DFT results

Compound & Symmetry & Method & Unit-cell volume [Å³] & Number of formula units Z \\
\hline
CsSb4O6I & P6/mmm & r2SCAN meta-GGA & 290.8 & 1 \\